First-principles data

- Ag5Au4Zn4 [I4/m]: r2SCAN meta-GGA plasma energy 6.91 eV, RMS Fermi velocity 10.9 ×10⁵ m/s, ρ·λ 11.7 ×10⁻¹⁶ Ω m², plasma frequency along the direction where it is lowest 6.89 eV, Drude plasma energy (maximum over directions) 6.93 eV, ρλ product along the best axis 11.6 ×10⁻¹⁶ Ω m²
- In3La4Sn [No. 25]: r2SCAN meta-GGA magnetic moment per atom 0.20 μB per atom
- Fr2TlVF6 [R-3m]: r2SCAN+U shifted to the HSE06 gap photon energy at which the direct absorption coefficient reaches 10 μm⁻¹ 7.47 eV, coefficient of direct absorption for 589 nm light 0.00 per μm, ideal PCE at 0.5 μm absorber thickness (direct transitions only) 0.1 %
- Mg5Te4Se [P3m1], (11-20) surface, ending in Mg5Te4Se over Mg5Te4Se: r2SCAN+rVV10 surface formation energy 0.43 J/m^2
- YVO4(100) with a Fe(110) overlayer: r2SCAN+rVV10 shortest interfacial contact distance 1.91 Å, interface dipole potential 0.258 eV
- Co2SiP [P21/c]: r2SCAN meta-GGA density of electronic states at ε_F 0.17 per eV per atom
- IrMg4Sn [No. 2]: r2SCAN meta-GGA second-order elastic constant C24 1.9 GPa, second-order elastic constant C25 -2.2 GPa, second-order elastic constant C26 2.5 GPa, second-order elastic constant C34 9.2 GPa, second-order elastic constant C35 -4.7 GPa, second-order elastic constant C36 0.9 GPa
- BaGaRh [No. 129]: r2SCAN+rVV10 (remark: metallic, and in good metals electrons carry most of the heat) Pugh ratio (K/G) 1.66, v_l 2.94 km/s, transverse sound velocity 1.70 km/s, Debye velocity 1.89 km/s, Debye temp. 189 K, κ_min 0.40 W m⁻¹ K⁻¹
- B8 aluminum arsenide, 2p core orbital of aluminum, reference: aluminium, in space group 225: r2SCAN meta-GGA E_B referred to the Fermi level 73.15 eV, shift in binding energy 0.45 eV, ΔBE (initial-state contribution) 0.44 eV, screening contribution to the core-level shift 0.02 eV
- SnYZn [No. 194]: r2SCAN meta-GGA modulus of elasticity in shear 49 GPa, Young's modulus 120 GPa
- CuPaTe3Tl [No. 63]: r2SCAN+rVV10 maximum spin moment within an atomic sphere 1.06 Bohr magnetons, total energy of the lowest non-AM ordering minus that of the lowest AM ordering -4.4 meV per magnetic atom
- AgBa2Zn [No. 123]: r2SCAN meta-GGA incompressibility 24 GPa
- CoGa2Sm3 [No. 62]: r2SCAN meta-GGA incompressibility 52 GPa
- Ba2VN3 [Cmce], (001) surface, ending in N over Ba, from the bulk band edges: r2SCAN meta-GGA valence band maximum below the vacuum level 3.61 eV
- Li2Ti6O13 [C2/m], Li on Ti's site, site 4i at 0.23 0 0.77: HSE06 hybrid DFT trap level E_t − E_v (3+/2+) 1.00 eV, trap depth E_c − E_t (3+/2+) 3.62 eV
- Ag2La7Pd2 [No. 44]: r2SCAN meta-GGA magnetic moment per atom 0.00 μB per atom